First-principles data

Formula, Space group, System, Theory, Remark, Formation energy (E_F = E_g/2) [eV]
ordered In₁.₅Al₀.₅O₃, "R3̄, #148", "Al interstitial (Alᵢ), defect formation energy minimized over growth conditions", r²SCAN with HSE06 band edges, further charges may be stable, 0.09
ordered ZnTe₀.₅Se₀.₅, "Cm, #8", "F on the Te site (F(Te)), under growth conditions most conducive to the defect, on the 2a site at (0.43, 0, 0.8)", r²SCAN+rVV10 with HSE06 band edges, -, 1.59